{"formula": "C22H18CuEr2N2O18", "sg": "P-1", "xc": "r2SCAN+rVV10", "mean Bader charge (N) [e]": -1.33, "mean Bader charge (H) [e]": 0.22, "mean Bader charge (Er) [e]": 2.30, "mean Bader charge (Cu) [e]": 1.21, "mean Bader charge (C) [e]": 0.72, "mean Bader charge (O) [e]": -1.27}
{"formula": "Pmmn TaNi3(010) on R-3m RbTbSe2(10-14)", "xc": "r2SCAN+rVV10", "shortest distance across [Å]": 2.33, "interface dipole [eV]": 1.79}
{"formula": "monoclinic LiTl3Ga2I6", "sg": "C2/m", "xc": "r2SCAN+rVV10", "electrons per atom (filled shells, I 5p)": 5.3, "band centre from the valence band top (filled shells, I 5p) [eV]": -2.12}
{"formula": "rhombohedral Rb2Mg3NpF12", "sg": "R-3m", "xc": "r2SCAN+U", "energy above hull [meV/atom]": 58, "density [g/cm³]": 4.46}
{"formula": "monoclinic C12H21F2NO3S", "sg": "P21", "xc": "r2SCAN+rVV10", "nearest neighbours (H–N) [Å]": 1.02, "nearest neighbours (C–H) [Å]": 1.08, "nearest neighbours (C–O) [Å]": 1.21, "nearest neighbours (C–C) [Å]": 1.33, "nearest neighbours (C–F) [Å]": 1.37, "nearest neighbours (O–S) [Å]": 1.50}
{"formula": "fergusonite LaNbO4", "xc": "HSE06+BSE", "remark": "doubtful", "binding energy of the lowest direct exciton [eV]": 0.845, "energy of the lowest bright exciton [eV]": 4.831, "refractive index at 589 nm with excitons": 2.231, "lab value": "refractive index = 2.077 (fergusonite, single crystal, least principal value)"}
{"formula": "CsLi2TeCl", "sg": "I4mm", "xc": "HSE06", "calculated smallest direct gap [eV]": 3.574}
{"formula": "tetragonal BiCuTeO6", "sg": "P42nm", "xc": "r2SCAN+U", "sizes of spin moments (with spin-orbit coupling, Cu) [μB]": 0.73}
{"formula": "tetragonal La2Cu2O2SeS", "sg": "P4mm", "case": "mobile holes (h⁺)", "xc": "r2SCAN with spin–orbit coupling", "highest power factor over relaxation time (300 K) [×10¹⁰ W/(m K² s)]": 11, "highest power factor over relaxation time (600 K) [×10¹⁰ W/(m K² s)]": 24, "highest power factor over relaxation time (900 K) [×10¹⁰ W/(m K² s)]": 34}
{"formula": "tetragonal Zr2FePtSb2", "sg": "I-42d", "xc": "r2SCAN shifted to the HSE06 gap", "refractive index at long wavelengths": 4.03, "electronic permittivity": 16.3, "refractive index at 589 nm": 5.74, "birefringence at long wavelengths": 0.032, "birefringence at 589 nm": 0.146, "onset of direct absorption at 1 per μm [eV]": 2.08}
{"formula": "triclinic KCo2PdBr8", "sg": "P-1", "xc": "r2SCAN+U+rVV10", "net moment [μB/atom]": 0.4}
{"formula": "triclinic ordered W0.5Mo0.5Se0.25S1.75", "sg": "P1", "xc": "rVV10", "bulk modulus [GPa]": 57}
{"formula": "orthorhombic TlTaS3", "sg": "Pnma", "case": "(100) surface, outermost layer Tl (out of TlS), subsurface S, half a plane of S, Ta, TlS, S (out of TlS) and Ta, from the bulk band edges", "xc": "HSE06", "surface electron affinity [eV]": 3.6}
{"formula": "La2PdZn", "sg": "P21/m", "case": "Ga substituting for Zn, 1 in 8", "xc": "PET-OMat-S (machine-learned potential)", "substitution energy [eV]": -0.5}
{"formula": "BiF3 (010) (Pnma)/SiC2N4 (100) (Pn-3m) stack", "xc": "r2SCAN+rVV10", "shortest distance across [Å]": 1.61}
{"formula": "tetragonal CaCuSb", "sg": "P4/nmm", "xc": "r2SCAN+rVV10", "shear modulus [GPa]": 33, "Young's modulus [GPa]": 85}
{"formula": "tetragonal HfZr12Al3", "sg": "P4/mmm", "xc": "r2SCAN", "volume [Å³/atom]": 22}
{"formula": "RuPt2Ni2Al5", "sg": "P4mm", "case": "(110) surface, 8.5 Å film", "xc": "HSEsol+SOC", "work function [eV]": 5.0}
{"formula": "orthorhombic Ba2MnSe3", "sg": "Pnma", "case": "calculated at 300 K", "xc": "r2SCAN+rVV10", "cubic forces at classical thermal displacements percent of harmonic": 21, "four phonon percent of heat carrying phonons scattering": 7, "tunnelling percent of conductivity": 7}
{"formula": "trigonal Sr3Cu2Fe2As4", "sg": "P-3m1", "case": "neutral Cu vacancy (VCu), 33-atom host supercell", "xc": "HSE06", "largest spin moment on one atom [μB]": 3.557}
{"formula": "Mo6AlGe", "sg": "Pm-3", "xc": "r2SCAN", "unscreened plasma energy of free electrons [eV]": 5.08, "lowest plasmon [eV]": 22.27, "sunlight absorbed by an opaque piece [%]": 38, "daylight through a 10 nm film [%]": 13, "mean interband ε2 from 800 to 2500 nm": 44}
{"formula": "MoSi2-type OsAl2", "xc": "r2SCAN0", "calculated least direct gap [eV]": 2.90}
{"formula": "tetragonal ZrPd2Pt5", "sg": "I4/mmm", "xc": "r2SCAN", "shear modulus [GPa]": 70.1, "Young's modulus [GPa]": 191, "Poisson ratio": 0.36, "density [g/cm³]": 16.9, "hydrostatic bulk modulus [GPa]": 224, "universal anisotropy index": 1.0}
{"formula": "cubic ordered Mg0.75Zn0.25O", "sg": "Pm-3m", "case": "n-type carriers", "xc": "r2SCAN with spin–orbit coupling", "highest power factor over relaxation time (300 K) [×10¹⁰ W/(m K² s)]": 2.3, "highest power factor over relaxation time (600 K) [×10¹⁰ W/(m K² s)]": 6.4, "highest power factor over relaxation time (900 K) [×10¹⁰ W/(m K² s)]": 12}